{"compound": "BaP8", "space_group": "P-1", "system": "C on the P site, 2i, frac. coords. 0.1 0.73 0.96, growth conditions minimizing the defect's E_form", "method": "r2SCAN with HSE06 band edges", "E_f(q = +1, EF = E_VBM) [eV]": 1.73, "E_f(q = 0, EF = E_VBM) [eV]": 1.84, "E_f(q = -1, EF = E_VBM) [eV]": 2.40}
{"compound": "MnRh3Zn4", "space_group": "P4/mmm", "method": "r2SCAN", "formation energy per atom [eV per atom]": -0.38}
{"compound": "BaO3PdSr", "space_group": "C2/m", "method": "r2SCAN with spin–orbit coupling", "remark": "The undoped crystal's own electrons and holes change the coefficient by 10 μV/K or more up to 10¹⁹ per cm³ at 600 K and up to 10²⁰ at 900 K, and the second set's often at heavier doping and lower temperature too. Those values, of which some even have their sign reversed, hang on the gap, and on giving electrons and holes the same relaxation time. r2SCAN usually makes a gap too narrow. HSE06 gives these bands a gap of 2.01 eV", "intrinsic Seebeck coefficient along the direction of highest electrical conductivity at 300 K [uV/K]": -748, "intrinsic Seebeck coefficient along the direction of highest electrical conductivity at 600 K [uV/K]": -402, "intrinsic Seebeck coefficient along the direction of highest electrical conductivity at 900 K [uV/K]": -282, "undoped Seebeck coefficient along the second-best conducting direction at 300 K [uV/K]": 446, "undoped Seebeck coefficient along the second-best conducting direction at 600 K [uV/K]": 219, "undoped Seebeck coefficient along the second-best conducting direction at 900 K [uV/K]": 135}
{"compound": "wurtzite GaN", "system": "defect pair of O on the N site and F on the N site", "method": "HSE06", "remark": "shallow levels aren't counted", "highest stable charge state [e]": 3, "lowest charge at which the defect is stable [e]": 1}
{"compound": "Ca4Ni2CuC5", "space_group": "C2/m", "method": "r2SCAN", "Cu quadrupolar coupling magnitude [MHz]": 47.4, "highest nuclear quadrupole resonance frequency of copper [MHz]": 27.4}
{"compound": "In2Ti3Zn", "space_group": "P4/mmm", "method": "r2SCAN", "resistivity–mean free path product along the worst axis [×10⁻¹⁶ Ω m²]": 88.6, "transport spin polarization [%]": 5}
{"compound": "FHgO4Tc", "space_group": "C2/m", "method": "r2SCAN+rVV10", "hole effective mass at 18° from the a* axis [m₀]": 1.3, "hole effective mass along the b axis [m₀]": 4.7, "hole band mass in a direction inclined at 18° to [001] [m₀]": 7.9}
{"compound": "As4Mg3Pd7", "space_group": "C2/m", "method": "r2SCAN", "formation energy per atom [eV per atom]": -0.52}
{"compound": "C13H8BrNO3S", "space_group": "P-1", "method": "r2SCAN+rVV10", "S quadrupolar coupling magnitude [MHz]": 26.5, "highest nuclear quadrupole resonance frequency of sulfur [MHz]": 13.9, "electric field gradient (EFG) Vzz at bromine nuclei [×10²¹ V/m²]": 78.1, "Br quadrupolar asymmetry parameter ηQ": 0.14, "Br quadrupolar coupling magnitude [MHz]": 583, "highest nuclear quadrupole resonance frequency of bromine [MHz]": 293}
{"compound": "Pt(111) deposited on SiC(110) (F-43m), fit 2", "method": "r2SCAN+rVV10", "closest atomic contact across the interface [Å]": 2.07, "potential step due to the interface dipole [eV]": 0.282}
{"compound": "O6Pb2TiZr", "space_group": "R3m", "system": "Ni interstitial", "method": "r2SCAN with HSE06 band edges", "remark": "further charges may be stable", "donor level (+1/0) above Ev [eV]": 3.15, "donor ionization energy (+1/0) [eV]": 0.73}
{"compound": "Fe5Pt5Pd2", "system": "(100) film, about 12 Å thick (on the ordered crystal's own axes), with Mn for the outermost Fe", "method": "PBEsol", "WF [eV]": 4.80}
{"compound": "GaNNb2", "space_group": "P6_3/mmc", "system": "spin-orbit: if heavy", "method": "r2SCAN with the coupling to phonons", "γ (r2SCAN, with SOC correction if any) [mJ/(mol K²)]": 3.75}
{"compound": "Na3PuSe6V2", "space_group": "C2/m", "method": "r2SCAN", "300 K effective density of valence-band states NV [cm^-3]": 2.3e+20, "energy offset ΔE to the next same-spin valence band [eV]": 0.10, "magnitude of the VBM offset between spin channels [eV]": 0.78}
{"compound": "CrLi5Mn2O8", "space_group": "C2/m", "method": "r2SCAN+U", "energy above the ground-state hull [meV atom⁻¹]": 49, "calculated density [g cm⁻³]": 4.04}
{"compound": "As2Ru3Ti2", "space_group": "R3m", "method": "r2SCAN", "calculated volume deformation potential of the minimum direct band gap [eV]": -5.61, "bulk modulus −V(∂P/∂V) [GPa]": 208}
{"compound": "CScTeY", "space_group": "P-6m2", "method": "r2SCAN", "perceptual lightness L*": 68, "redness (a*)": -3, "CIELAB b*": 13, "chroma in the CIE L*a*b* colour space": 13}
{"compound": "Al2Au2CuTi2Zn", "space_group": "P-4m2", "method": "r2SCAN", "calculated density [g cm⁻³]": 9.068, "average nearest-neighbor distance [Å]": 2.700, "unit-cell parameter a [Å]": 4.430, "length of lattice vector c [Å]": 6.277, "average Ti-site bond length (8 nearest neighbors) [Å]": 2.714}
{"compound": "BiBr8Co2Cs", "space_group": "R-3", "method": "r2SCAN+U+rVV10", "energy above the ground-state hull [meV atom⁻¹]": 52, "calculated density [g cm⁻³]": 4.71, "formation energy per atom including spin-orbit coupling [eV per atom]": -0.900}
{"compound": "Sm(NH2SO3)3·H2O", "space_group": "P-1", "system": "(0 1 0) facet, terminated by H over N, from the bulk band edges", "method": "r2SCAN+rVV10", "remark": "4f levels left out", "surface electron affinity χ [eV]": 1.46}
{"compound": "AuInPd2", "space_group": "Fm-3m", "method": "r2SCAN", "reflectivity at 450 nm [%]": 46, "reflectivity at 550 nm [%]": 53, "reflectivity at 633 nm [%]": 60, "reflectivity at 650 nm [%]": 61}
{"compound": "GaNiPtRh", "space_group": "F-43m", "method": "LDA", "remark": "without LO-TO splitting", "top zone-centre optical mode [cm⁻¹]": 219}
{"compound": "Sb3TeSe6", "space_group": "P21/m", "system": "121Sb Mössbauer spectrum", "method": "r2SCAN+rVV10", "site-averaged isomer shift δIS (rel. to InSb) [mm/s]": -6.75}
{"compound": "CoIr2O8Ru", "space_group": "Cmmm", "method": "r2SCAN+U", "electric field gradient (EFG) Vzz at cobalt nuclei [×10²¹ V/m²]": -10.9, "Co quadrupolar asymmetry parameter ηQ": 0.03, "Co quadrupolar coupling magnitude [MHz]": 110, "highest nuclear quadrupole resonance frequency of cobalt [MHz]": 23.7, "electric field gradient (EFG) Vzz at ruthenium nuclei [×10²¹ V/m²]": 11.1}
{"compound": "frohbergite (FeTe2)", "system": "Sb on the Te site, in the growth limit that most favours this defect", "method": "r2SCAN with HSE06 band edges", "energy of defect formation with the Fermi level at the gap centre [eV]": 0.42}
{"compound": "Au2Cu13", "space_group": "P-1", "system": "(0 1 0) facet, 10.8 Å slab", "method": "HSE06", "remark": "doubtful: it includes the strain energy of another functional's geometry", "surface energy σ [J m⁻²]": 1.39}
{"compound": "Zr10Ga3Bi3", "space_group": "P-62m", "method": "TM", "remark": "doubtful: it includes the strain energy of another functional's geometry", "formation energy per atom [eV per atom]": -0.56}
{"compound": "Cu2S4V", "space_group": "P-42m", "method": "r2SCAN+rVV10", "exfoliation energy (E_exf) [meV/Å^2]": 18.6, "layer exfoliation energy (ΔE_exf) [meV atom⁻¹]": 77, "exfoliation energy for a more favorable stacking order [meV/Å^2]": 20.0, "monolayer DOS at EF [per eV per atom]": 0.52, "Φ_monolayer [eV]": 6.05}
{"compound": "Ba2CaI2S2", "space_group": "I4/mmm", "method": "HSE06", "calculated bandgap [eV]": 3.82}
{"compound": "AmLi8O6", "space_group": "R-3", "method": "r2SCAN", "300 K effective density of valence-band states NV [cm^-3]": 1.7e+20, "energy offset ΔE to the next same-spin valence band [eV]": 0.50, "magnitude of the VBM offset between spin channels [eV]": 1.93}
{"compound": "CuKO2", "space_group": "P4/mbm", "method": "Boltzmann equation in r2SCAN+U", "κC/(κP + κC) at T = 300 K (r2SCAN+U phonon BTE) [%]": 2.33, "lattice thermal conductivity anisotropy κ_max/κ_min at 300 K (r2SCAN+U)": 10.0, "smallest eigenvalue of the κ_lat tensor (r2SCAN+U, T = 300 K) [W/(m K)]": 3.13, "mean phonon Γ/ω (r2SCAN+U, 300 K) [%]": 2.9, "directionally averaged κL at 300 K (BTE, r2SCAN+U) [W/(m K)]": 12.46}
{"compound": "Ni2S3Se", "space_group": "P-3m1", "system": "two-dimensional crystal, number of layers: 1", "method": "MS1", "remark": "doubtful: it includes the strain energy of another functional's geometry", "formation energy per atom [eV per atom]": -0.27}